Computed values

With HISS, we obtain for Mo3Cd (space group Pm-3n, No. 223) a volume of 15.9 Å3/atom. Calculations on Mg4AlNbO8 (space group F-43m, No. 216) with r2SCAN yield a volume of 10.4 Å3/atom. With r2SCAN+rVV10, we obtain for NaSr5Ca2MnMo7O32 (space group P-4, No. 81) a volume of 13.8 Å3/atom. With r2SCAN+U, we obtain for CoPuF6 (space group R-3, No. 148) a volume of 15.3 Å3/atom. Calculations on Hf2CoP (space group P21/m, No. 11) with r2SCAN yield a volume of 16.0 Å3/atom. With r2SCAN, we obtain for SrIn2 (space group P6/mmm, No. 191) (remark: doubtful: it relaxed to a cell whose proportions differ from the given one's by over 8%) a volume of 31.0 Å3/atom. With PBEsol, we obtain for Ti3GeO8 (space group P-4m2, No. 115) a volume of 11.2 Å3/atom. Calculations on RuPtCu2Al2 (space group Fmm2, No. 42) with PET-OMAD-S (machine-learned potential) yield a volume of 13.7 Å3/atom.